Computed values

Task: estimate the PBEsol result for TiRuPtCu intermetallic in Pmmm, No. 47.
Answer: unit cell volume 54.25 Å³ and number of formula units Z 1

Task: estimate the r2SCAN+rVV10 result for silver copper sulfide (Ag₃CuS₂) in R3̄m, No. 166.
Answer: unit cell volume (hexagonal axes, Z = 3) 427.0 Å³

Task: estimate the MACE-MPA-0 (machine-learned potential) result for FeTeS in P2₁/c, No. 14.
Answer: unit cell volume (Z = 4) 198.0 Å³

Task: estimate the PBEsol result for SmCuO3 in Pm-3m.
Answer: unit cell volume (5 atoms) 53.58 Å³ and volume per atom 10.72 Å³

Q: What does r2SCAN give for magnesium titanium ruthenium oxide (Mg₁₅Ti₁₆RuO₄₈) in R3, No. 146?
A: The unit cell volume (hexagonal axes) is 2448 Å³ and the number of atoms in the cell is 240.

Task: estimate the PBE result for CaPtGa in Pnma.
Answer: unit cell volume 243.7 Å³ and number of formula units Z 4

Task: estimate the LDA result for w-BN in P63mc.
Answer: unit cell volume 23.11 Å³, number of atoms in the cell 4 and volume per atom 5.777 Å³

Task: estimate the r2SCAN+SOC result for La₄RuIr intermetallic in Cmmm, No. 65.
Answer: unit cell volume 395.1 Å³ and number of formula units Z 2

Q: What does Stillinger-Weber (force field) give for Hg₂SSe in P3m1, No. 156?
A: The unit cell volume is 212.5 Å³ and the number of formula units Z is 2.

Q: What does SevenNet-0 (machine-learned potential) give for lead zirconium tin oxide (Pb₂ZrSnO₆) in P4mm, No. 99?
A: The unit cell volume (Z = 1) is 147.0 Å³.

Task: estimate the PBE result for gallium aluminum arsenide (Ga₂AlAs₃) in P3m1, No. 156.
Answer: unit cell volume 143.1 Å³ and number of atoms in the cell 6

Q: What does mBEEF give for BSi₂P in I4̄2d, No. 122?
A: The unit cell volume is 240.3 Å³ and the number of formula units Z is 4.

Q: What does r2SCAN+SOC give for Cs₂PtClF₅ in I4mm, No. 107?
A: The unit cell volume (Z = 2) is 397.6 Å³.

Q: What does MACE-MPA-0 (machine-learned potential) give for lutetium gallium oxide (LuGaO₃) in I4/mcm, No. 140?
A: The unit cell volume is 219.0 Å³ and the number of atoms in the cell is 20.

Q: What does PBEsol give for lanthanum sulfide (La₂S₃) in P3̄m1, No. 164?
A: The unit cell volume is 127.9 Å³ and the number of formula units Z is 1.

Task: estimate the PBE result for yttrium scandium indium nitride (YSc₂InN₄) in Cmme, No. 67.
Answer: unit cell volume 411.1 Å³ and number of formula units Z 4

Task: estimate the HSE06 result for CsHS in P2₁/m, No. 11.
Answer: unit cell volume (Z = 2) 191.4 Å³

Task: estimate the r2SCAN result for beta-Li3PO4 in Pmn21.
Answer: unit cell volume 153.3 Å³, number of atoms in the cell 16 and volume per atom 9.579 Å³

Task: estimate the PET-MAD-S 1.6 (machine-learned potential) result for indium gallium nitride (InGaN₂) in Pmc2₁, No. 26.
Answer: unit cell volume 106.7 Å³, number of formula units Z 2 and volume per atom 13.33 Å³

Task: estimate the r2SCAN result for Pt2Au2ZrO5 in P21/m.
Answer: unit cell volume (Z = 8) 1074 Å³ and volume per atom 13.42 Å³

Q: What does optB86b-vdW give for SbPO₄ in Cmcm, No. 63?
A: The unit cell volume (Z = 4) is 321.9 Å³ and the volume per atom is 13.41 Å³.

Q: What does r2SCAN+rVV10 give for Cs₂PbClI₅ in I4mm, No. 107?
A: The unit cell volume (18 atoms) is 767.1 Å³.

Task: estimate the PBEsol result for hafnium zirconium chromium fluoride (HfZr₂CrF₁₂) in R3̄m, No. 166.
Answer: unit cell volume (hexagonal axes, Z = 3) 858.2 Å³ and volume per atom 17.88 Å³

Q: What does PET-OMAD-S (machine-learned potential) give for Ag?
A: The unit cell volume is 66.40 Å³, the number of atoms in the cell is 4 and the volume per atom is 16.60 Å³.